Simulation summary

Q: What does r2SCAN+rVV10 give for NiTiTe2 (space group Pmna)?
A: The reflectance trough wavelength is 480 nm and the R_min at the reflectivity dip is 40 %.

Task: estimate the r²SCAN result for Ca3Pt2Sb3 (space group Cmcm).
Answer: reflectance trough wavelength 550 nm and R_min at the reflectivity dip 41 %

Task: estimate the r2SCAN+rVV10 result for La6PtSe2S3 (space group C2/m).
Answer: reflectance trough wavelength 520 nm and R_min at the reflectivity dip 12 %

Task: estimate the r²SCAN result for Mg3W2Al18 (space group Fd-3m).
Answer: reflectance trough wavelength 490 nm and R_min at the reflectivity dip 64 %

Task: estimate the r²SCAN result for Sc6Ru5Cu (space group Immm).
Answer: reflectance trough wavelength 450 nm and R_min at the reflectivity dip 39 %

Q: What does r²SCAN give for Ca5InGa4 (space group P4/mmm)?
A: The reflectance trough wavelength is 480 nm and the R_min at the reflectivity dip is 45 %.

Q: What does r²SCAN give for Mg4Pd5Bi4 (space group R3m)?
A: The reflectance trough wavelength is 620 nm and the R_min at the reflectivity dip is 34 %.